Simulation summary

Calculations on La$_2$C$_2$S (space group C2/c, #15) with r²SCAN yield an occupation n_5d per La atom of 1.8, an occupation n_4f per La atom of 0.2, a DOS-weighted average of E − E$_F$ over occupied La 4f states of -2.40 eV, an occupation n_2p per C atom of 3.0, an occupation n_3p per S atom of 4.7 and a DOS-weighted average of E − E$_F$ over occupied S 3p states of -3.78 eV.
With r²SCAN, we obtain for electrons trapped by the film itself in melt-quenched amorphous Ga$_{40}$O$_{60}$ (site-averaged) (remark: the same calculation in HSE06 failed its lab check; a learned potential made the glass; only 1 of 6 sites gave a value) an acceptor ionization energy (0/-) of 4.05 eV and a (-/2-) charge transition level above the VBM of 2.21 eV.
Calculations on P42/mnm MgF2(100) on Pnma CaSc2O4(001) with r2SCAN+rVV10 with HSE06 band edges yield a valence-band offset (MgF$_2$ minus CaSc$_2$O$_4$) of -3.47 eV and a conduction-band offset (MgF$_2$ minus CaSc$_2$O$_4$) of 0.966 eV.
With r²SCAN, we obtain for NiPtZnIn (space group F-43m, #216) an interband part of Im ε(ω) at a photon energy of 0.5 eV of 12, an interband part of Im ε(ω) at a photon energy of 0.75 eV of 5.2, an interband part of Im ε(ω) at a photon energy of 1 eV of 6.8, an interband part of Im ε(ω) at a photon energy of 1.25 eV of 8.9, an interband part of Im ε(ω) at a photon energy of 1.5 eV of 10 and an interband part of Im ε(ω) at a photon energy of 2 eV of 11.
With r²SCAN, we obtain for YNi$_2$Cu$_3$ (space group P6/mmm, #191) a Drude plasma energy of 4.1 eV, an rms electron speed at E$_F$ of 0.54 ×10⁶ m/s, a logarithmic average phonon frequency ω$_{log}$ of 16 meV, a coupling-weighted RMS phonon energy of 18 meV, a λ⟨(ħω)²⟩ of 48 meV² and a λ-weighted median phonon energy of 16 meV.
Calculations on MgSnP2O7 (space group P-1) with r2SCAN shifted to the HSE06 gap yield a long-wavelength refractive index of 1.81, an ε$_{inf}$ of 3.29, a 589 nm refractive index of 1.85, a long-wavelength birefringence of 0.075, a birefringence at 589 nm of 0.104 and an Abbe number of 28.
Calculations on BaVN$_3$ (space group Cmcm, #63) with LAK yield a DOS near E$_F$ (about ±0.4 eV) of 0.147 states/eV per atom.
Calculations on Pm-3n V$_3$Sb(100) covered by Cmcm scandium monogermanide (001) with r2SCAN+rVV10 yield a work per unit area to separate the interface into two free surfaces of 3.20 J/m^2, a minimum atom–atom distance between film and substrate of 2.40 Å and a work function of ScGe minus that of V$_3$Sb of 0.03 eV.